Computed values

tetragonal GaZnRh2 [P4/mmm]
functional: DFT (r2SCAN)
mean Bader basin volume V_Bader of Rh: 16.2 Å³
mean Bader basin volume V_Bader of Zn: 10.6 Å³
mean Bader basin volume V_Bader of Ga: 10.5 Å³

hexagonal AlRbPH [P63mc], ε_biax = +3% in the (0001) plane, all other strains zero
functional: hybrid DFT (HSE06)
softest optical mode frequency at q = 0 (negative if unstable): 57.16 cm⁻¹

tetragonal Au2LaAs2 [I4/mmm]
functional: DFT (r2SCAN)
unscreened free-carrier plasma energy ħω_p: 4.65 eV
minimum principal-axis bare plasma energy ħω_p,min: 2.97 eV
first (lowest) plasmon energy: 12.85 eV
solar absorptivity of the opaque material: 46 %
daylight transmittance of a 10 nm film: 24 %
energy width ΔE of the hyperbolic window: 0.18 eV

HfZrN2I2 [Pmm2]
functional: r²SCAN+rVV10
lattice strain on going from bulk to free-standing monolayer: 0.0 %
layer-to-layer distance in the crystal: 9.44 angstrom
minimum interlayer atom–atom distance: 4.21 angstrom

orthorhombic Al2Ca5 [Ibam], (101) surface plane
functional: DFT (r2SCAN)
E_surf: 0.64 J/m^2

monoclinic InLaGeS4 [P21], Sn replacing In, in the growth regime where the defect forms most readily
functional: r²SCAN+rVV10 with HSE06 band edges
charge-state +1 formation energy (EF at the VB maximum): -1.05 eV
charge-state -1 formation energy (EF at the VB maximum): 1.60 eV

orthorhombic ZnNiGe [Imma]
functional: hybrid DFT (HSE06)
theoretical electronic band gap: 0.00 eV

orthorhombic AlCo4Fe2Ge [Amm2]
functional: DFT (r2SCAN)
incompressibility: 206 GPa

Sc2Co2CuZn5 [P4/mbm]
functional: DFT (r2SCAN)
minimum Co–Zn interatomic distance: 2.46 angstrom
minimum Sc–Co interatomic distance: 2.51 angstrom
minimum Cu–Zn interatomic distance: 2.71 angstrom

monoclinic InIrBa [C2/m]
functional: DFT (r2SCAN)
magnitude of the In quadrupole coupling constant: 318 MHz
frequency of the uppermost In NQR line: 53.0 MHz

monoclinic Sn2GeS4 [P21/c]
functional: r²SCAN+rVV10
in-plane effective electron mass m*e,∥: 0.45 m_e
electron effective mass for density of states calculations: 0.68 m_e
NC (300 K): 1.4e+19 cm⁻³
splitting between the lowest and second-lowest conduction bands: 0.42 eV
effective hole mass: 1.6 m_e
in-plane hole effective mass: 1.8 m_e

C14 Laves phase Zn2Mg
functional: DFT (r2SCAN)
Zn 3d PDOS at EF (states/eV/Zn atom): 0.005

tetragonal Sc2K2As2O [I4/mmm]
functional: DFT (r2SCAN)
enthalpy of formation: -1.73 eV per atom

monoclinic Na2Cd(SO4)2·2H2O [P21/c]
functional: hybrid DFT (HSE06)
theoretical Eg^dir: 6.30 eV
theoretical Eg (with SOC): 6.15 eV

rhombohedral PuIn2KI6 [R3]
functional: r²SCAN+U
E_VBM − E_VBM(opposite spin): 0.07 eV
energy of the other spin channel's band edge above the conduction band minimum: 1.75 eV

FeH3 [Pm-3m]
functional: DFT (r2SCAN)
EFG Vzz (Fe): 1.97 ×10²¹ V/m²
(Vxx − Vyy)/Vzz at the Fe site: 0.00
EFG Vzz (H): -0.40 ×10²¹ V/m²
(Vxx − Vyy)/Vzz at the H site: 0.03
magnitude of the H quadrupole coupling constant: 0.027 MHz
frequency of the uppermost H NQR line: 0.021 MHz